Computed values

Calculations on an arsenic atom occupying a sulfur lattice site in Se2S in C2, no. 5 with HSE yield a transition level above valence band (0/-1) of 0.92 eV and a transition level below conduction band (0/-1) of 1.12 eV.
Calculations on the antimony–fluorine complex (Sb(Si)–F(i)) in Si with r²SCAN yield a transition level above valence band (+2/0) of -0.05 eV.
Calculations on a chlorine atom occupying an oxygen lattice site in Ag2W2O7 in P-1, no. 2 (crystallographic site 2i, (x, y, z) = (0.17, 0.51, 0.7)) with HSE yield a transition level above valence band (+1/0) of 2.13 eV, a transition level below conduction band (+1/0) of 0.73 eV, a transition level above valence band (0/-1) of 2.70 eV and a transition level below conduction band (0/-1) of 0.16 eV.
Calculations on a manganese atom occupying a tantalum lattice site in B-Ta2O5 in C2/c, no. 15 with HSE yield a transition level above valence band (+1/0) of 0.79 eV, a transition level below conduction band (+1/0) of 3.91 eV, a transition level above valence band (0/-1) of 1.18 eV, a transition level below conduction band (0/-1) of 3.52 eV, a transition level above valence band (-1/-2) of 2.32 eV and a transition level below conduction band (-1/-2) of 2.38 eV.
Calculations on a vacancy on the cadmium sublattice in TlCd(NO2)3 in R3, no. 146 with HSE yield a transition level above valence band (-1/-2) of 1.30 eV and a transition level below conduction band (-1/-2) of 2.55 eV.
Calculations on antisite sulfur on the cadmium sublattice in Cd3BeS4 in P-43m, no. 215 with DD-RSH-CAM (remark: further charges may be stable) yield a transition level above valence band (0/-2) of 2.34 eV and a transition level below conduction band (0/-2) of 0.95 eV.
With r²SCAN+rVV10 with HSE06 band edges, we obtain for a vanadium atom occupying a magnesium lattice site in AgMg2AlTe4 in I-42m, no. 121 (remark: further charges may be stable) a transition level above valence band (+1/0) of 1.00 eV, a transition level below conduction band (+1/0) of 1.68 eV, a transition level above valence band (0/-1) of 2.51 eV and a transition level below conduction band (0/-1) of 0.16 eV.
With r²SCAN, we obtain for the carbon–zirconium complex (C(N)–Zr(Al)) in AlN (remark: C_N–Zr_Al(+4) may not be converged) a transition level above valence band (+4/+3) of -0.57 eV.
Calculations on As on Se's site in AgAl3As2Se2 in P-4m2 with r²SCAN with HSE06 band edges (remark: further charges may be stable) yield a transition level above valence band (0/-1) of 1.15 eV and a transition level below conduction band (0/-1) of 0.92 eV.
Calculations on a nitrogen atom occupying a sulfur lattice site in CsDyS4 in P4/nbm, no. 125 with HSE (remark: further charges may be stable; 4f levels left out) yield a transition level above valence band (0/-1) of 0.71 eV and a transition level below conduction band (0/-1) of 1.28 eV.
Calculations on an iron atom occupying a niobium lattice site in GaNbO4 in C2/m, no. 12 with HSE yield a transition level above valence band (-1/-2) of 1.95 eV and a transition level below conduction band (-1/-2) of 3.18 eV.
With HSE, we obtain for interstitial Mo in Mg3MoN4 in Pmn21 (remark: further charges may be stable) a transition level above valence band (+3/+2) of 1.28 eV and a transition level below conduction band (+3/+2) of 2.98 eV.
Calculations on F on O's site next to a vacancy of Ge in α-quartz GeO2 in P3121 with HSE (remark: F_O–v_Ge(-3) may not be converged; F_O–v_Ge can rearrange into a lower defect) yield a transition level above valence band (-1/-3) of 4.18 eV and a transition level below conduction band (-1/-3) of 1.29 eV.
Calculations on a vacancy on the iodine sublattice in DyBi2O4I in P4/mmm, no. 123 with HSE (remark: 4f levels left out) yield a transition level above valence band (+1/0) of 2.17 eV and a transition level below conduction band (+1/0) of 0.00 eV.
With r²SCAN with HSE06 band edges, we obtain for Cr on Zr's site in orthorhombic-I ZrO2 in Pbca a transition level above valence band (+2/+1) of 0.97 eV, a transition level below conduction band (+2/+1) of 4.41 eV, a transition level above valence band (+1/0) of 1.35 eV, a transition level below conduction band (+1/0) of 4.03 eV, a transition level above valence band (0/-1) of 2.14 eV and a transition level below conduction band (0/-1) of 3.24 eV.
With r²SCAN+rVV10 with HSE06 band edges, we obtain for Nb on W's site in WO(P2O7) in C2/m (remark: further charges may be stable) a transition level above valence band (0/-1) of 1.61 eV and a transition level below conduction band (0/-1) of 1.98 eV.
Calculations on the sulfur–oxygen complex (S(O)–O(i)) in monoclinic HfO2 with PBE0 (remark: S_O–O_i(+4) has rearranged away from the named sites; S_O–O_i(+2) has rearranged away from the named sites) yield a transition level above valence band (+4/+2) of 1.77 eV.
With r²SCAN with HSE06 band edges, we obtain for interstitial O in Sr7Zr(BO3)6 in R-3 (remark: further charges may be stable) a transition level above valence band (0/-1) of 2.18 eV, a transition level below conduction band (0/-1) of 3.68 eV, a transition level above valence band (-1/-2) of 2.68 eV and a transition level below conduction band (-1/-2) of 3.18 eV.
With r²SCAN+rVV10 with HSE06 band edges, we obtain for a vacancy on the selenium sublattice in ordered W0.75Mo0.25Se2 in P-6m2, no. 187 (2h (1/3, 2/3, z) site with z = 0.44) a transition level above valence band (0/-1) of 0.89 eV and a transition level below conduction band (0/-1) of 0.54 eV.
With r²SCAN with HSE06 band edges, we obtain for a lead atom occupying a bismuth lattice site in YBiO3 in Pnma, no. 62 a transition level above valence band (0/-1) of 0.94 eV and a transition level below conduction band (0/-1) of 3.01 eV.
Calculations on antisite indium on the molybdenum sublattice in LiInMo3O8 in P3m1, no. 156 with r²SCAN with HSE06 band edges (remark: further charges may be stable) yield a transition level above valence band (+1/0) of 1.17 eV, a transition level below conduction band (+1/0) of 1.51 eV, a transition level above valence band (0/-1) of 2.01 eV and a transition level below conduction band (0/-1) of 0.67 eV.
Calculations on a nitrogen atom occupying a sulfur lattice site in In2S3 in I41/amd, no. 141 (site multiplicity 16, Wyckoff letter h, frac. coords 0 0.01 0.75) with HSE yield a transition level above valence band (+3/+2) of 0.74 eV and a transition level below conduction band (+3/+2) of 1.12 eV.
With r²SCAN with HSE06 band edges, we obtain for a fluorine atom occupying an oxygen lattice site in BaIn2O4 in P21/m, no. 11 (Wyckoff position 2e at (0.04, 0.25, 0.69)) a transition level above valence band (+1/0) of 3.67 eV and a transition level below conduction band (+1/0) of 0.03 eV.
Calculations on a phosphorus atom occupying a hafnium site in a-Hf16.67Si16.67O66.67 (averaged over sites) with r²SCAN (remark: the same calculation in HSE06 failed its lab check; a learned potential made the glass) yield a transition level above valence band (+1/0) of 3.79 eV, a transition level above valence band (0/-1) of 1.97 eV and a transition level above valence band (+1/-1) of 2.88 eV.